## Sc₂Ga₃Sn₃ [Pmmm, #47], Mössbauer signal from 119Sn nuclei
r²SCAN results
mean isomer shift δ with respect to CaSnO₃ or SnO₂: 2.19 mm/s

## Rb2NaDyF6 [Fm-3m]
r²SCAN results
nearest-neighbour Dy–F distance: 2.16 Å
nearest-neighbour Na–F distance: 2.25 Å
nearest-neighbour Rb–F distance: 3.12 Å

## Ag₃AsO₄ [P-43n, #218], valence-band holes
HSE06+SOC results
Seebeck coefficient S at T = 600 K and doping concentration 1e+18 cm⁻³: 748 μV/K
Seebeck coefficient S at T = 600 K and doping concentration 1e+19 cm⁻³: 550 μV/K
Seebeck coefficient S at T = 600 K and doping concentration 1e+20 cm⁻³: 353 μV/K
Seebeck coefficient S at T = 600 K and doping concentration 1e+21 cm⁻³: 164 μV/K

## MnTa₄S₁₀ [R3m, #160]
HSE06 results
calculated Eg: 0.00 eV